First-principles data

crystal & space group & case & method & result \\
\hline
rhombohedral As2 In4 N1 Sb1 & R3m & - & optB88-vdW & density of electronic states g(E) within roughly 0.2 eV on either side of the Fermi level 0.112 states/eV per atom \\
orthorhombic C1 Pb1 Si1 & Imm2 & - & DFT (r2SCAN) & density of electronic states g(E) within roughly 0.2 eV on either side of the Fermi level 0.303 states/eV per atom \\
VGe2 & P6222 & on the lattice of TiGe2 & DFT (PBEsol) & density of electronic states g(E) within roughly 0.2 eV on either side of the Fermi level 0.675 states/eV per atom \\
orthorhombic C2 Ta1 Zr1 & Pmmn & - & r2SCAN+rVV10 & density of electronic states g(E) within roughly 0.2 eV on either side of the Fermi level 0.259 states/eV per atom \\
InLaPt4 & F-43m & - & HSE03 & density of electronic states g(E) within roughly 0.2 eV on either side of the Fermi level 0.399 states/eV per atom \\
orthorhombic Rh2 Ta1 & Cmmm & - & DFT-LDA & density of electronic states g(E) within roughly 0.2 eV on either side of the Fermi level 0.504 states/eV per atom \\
tetragonal Al2 Pd5 U1 & I4/mmm & +2.25% biaxial strain in the (110) plane & PBEsol+SOC & density of electronic states g(E) within roughly 0.2 eV on either side of the Fermi level 1.063 states/eV per atom; largest atomic spin magnetic moment 1.644 μB; maximum absolute local orbital moment 2.915 μB \\
tetragonal Cu2 In1 Rh3 & P4/mmm & - & PBEsol+SOC & density of electronic states g(E) within roughly 0.2 eV on either side of the Fermi level 1.201 states/eV per atom; largest atomic spin magnetic moment 0.617 μB; maximum absolute local orbital moment 0.090 μB \\
rhombohedral Al5 W1 & R32 & +1.2% uniaxial strain along [1-100] & LDA (VWN) & density of electronic states g(E) within roughly 0.2 eV on either side of the Fermi level 0.263 states/eV per atom \\
Ti2Al5 & C2/m & (100) surface, 5.7 Å film & DFT (PBEsol) & density of electronic states g(E) within roughly 0.2 eV on either side of the Fermi level 1.142 states/eV per atom \\
rhombohedral Ba1 Cu2 Si1 & R$\bar{3}$m & - & DFT-LDA & density of electronic states g(E) within roughly 0.2 eV on either side of the Fermi level 0.471 states/eV per atom; mean Fermi speed 5.351 10⁵ m/s \\
hexagonal Ba1 Pt1 Zn1 & P6$_{3}$/mmc & +2% uniaxial strain along [11-20] & OFR2 & density of electronic states g(E) within roughly 0.2 eV on either side of the Fermi level 0.429 states/eV per atom \\